{"compound": "Al7BN8", "space_group": "Cm", "system": "vanadium atom occupying an Al lattice site, site 4b at 0.34 0.24 0.17, in the growth that favours it most", "method": "r²SCAN with HSE06 band edges", "E_f(q = +2, EF = E_VBM) [eV]": -3.45, "E_f(q = 0, EF = E_VBM) [eV]": 1.46, "E_f(q = -1, EF = E_VBM) [eV]": 5.69, "E_f(q = -2, EF = E_VBM) [eV]": 10.53, "E_f(q = -3, EF = E_VBM) [eV]": 15.93}
{"compound": "NiPt3Si8", "space_group": "Pm-3m", "method": "DFT-LDA", "bulk modulus B0 [GPa]": 161}
{"compound": "Ti2NbAuC", "space_group": "P4/mmm", "method": "r²SCAN", "real dielectric function ε1(633 nm)": 10, "imaginary part of the dielectric function at 633 nm": 26}
{"compound": "PrZn3As3", "space_group": "P63/mmc", "method": "r²SCAN shifted to the HSE06 gap", "ordinary index no at 589 nm (E ⊥ c)": 4.58, "index of refraction along c at a wavelength of 589 nm": 5.00}
{"compound": "Ca5Ge3", "space_group": "I4/mcm", "system": "free carriers (electrons)", "method": "r²SCAN + spin-orbit coupling", "remark": "The undoped crystal's own electrons and holes change the coefficient by 10 μV/K or more up to 10²⁰ per cm³ at 300 K, up to 10²⁰ at 600 K and up to 10²⁰ at 900 K, and the second set's often at heavier doping and lower temperature too. Those values hang on the overlap, and on giving electrons and holes the same relaxation time. r2SCAN can close a real gap. HSE06 gives these bands no gap", "Seebeck coefficient at 600 K and a carrier concentration of 1e+18 cm⁻³ [uV/K]": -32, "Seebeck coefficient at 600 K and a carrier concentration of 1e+19 cm⁻³ [uV/K]": -32, "Seebeck coefficient at 600 K and a carrier concentration of 1e+20 cm⁻³ [uV/K]": -39, "Seebeck coefficient at 600 K and a carrier concentration of 1e+21 cm⁻³ [uV/K]": -49}
{"compound": "LiNbO3", "space_group": "P21/c", "method": "r²SCAN", "energy above the ground-state hull [meV atom⁻¹]": 29, "cohesive energy Ec [eV atom⁻¹]": 6.07, "crystallographic density Dx [g/cc]": 4.09, "expt.": "LiNbO3 (trigonal, R3c): density = 4.64 g/cm³ (X-ray density)"}
{"compound": "Mg15Ti2O14NF4", "space_group": "P-3m1", "method": "r²SCAN", "minimum ħω_p over polarizations [eV]": 0.00, "Ep,mid/Ep,max of the three principal plasma energies": 1, "solar absorptivity of a planar surface [%]": 79, "quasi-static Q_LSPR (−ε1/ε2) at 555 nm": 0.00, "reflectance (555 nm) [%]": 8}
{"compound": "MgNiGe2", "space_group": "Cmcm", "method": "r²SCAN", "plasma frequency ωp [eV]": 5.25, "rms electron group velocity at EF [×10⁵ m/s]": 7.25, "resistivity–mean free path product (ρλ) [×10⁻¹⁶ Ω m²]": 13.9, "minimum plasma frequency [eV]": 4.79, "maximum plasma frequency [eV]": 5.54, "electrical resistivity times electron mean free path (ρ·λ) for transport along the best axis [×10⁻¹⁶ Ω m²]": 12.3}
{"compound": "Gd2MnCrO6", "space_group": "P21/c", "method": "r²SCAN+U", "n(Mn 3d) per atom summed over filled states": 4.9, "occupied Mn 3d band centre relative to the VBM [eV]": -4.17, "n(O 2p) per atom summed over filled states": 5.0, "occupied O 2p band centre relative to the VBM [eV]": -3.64}
{"compound": "Y5ZrIr6", "space_group": "Cmmm", "method": "r²SCAN", "zirconium electric field gradient (Vzz) [×10²¹ V/m²]": -2.13, "Zr-site field-gradient asymmetry parameter": 0.08, "unsigned quadrupole coupling constant (QCC) of Zr [MHz]": 9.05, "highest pure quadrupole resonance frequency of zirconium [MHz]": 2.71}
{"compound": "Ni3CuGe6", "space_group": "I4/mmm", "method": "r²SCAN", "orientationally averaged coefficient of linear thermal expansion αL at 300 K from fully quasiharmonic r²SCAN calculations [10⁻⁶/K]": 19.7, "percentage of the positive CTE contribution offset by negative-Grüneisen modes at 300 K (r2SCAN) [%]": 0.00, "mean linear CTE mismatch with 21 × 10⁻⁶/K at 300 K (r2SCAN) [10⁻⁶/K]": 3.6}
{"compound": "Rb2Ca2Si3O9", "space_group": "Pc", "method": "r²SCAN", "remark": "signs depend on the cell's orientation", "piezoelectric modulus d31 [pC/N]": 1.9, "piezoelectric modulus d32 [pC/N]": -2.8, "piezoelectric modulus d33 [pC/N]": 0.6, "piezoelectric modulus d35 [pC/N]": -3.6}